Calculated properties

Crystal & Functional & Separation between the metal and substrate slabs [Å] \\
\hline
Ga2O3 (100) (β-gallia type) covered by Pt3Sn (111) & r2SCAN+rVV10 & 2.46 \\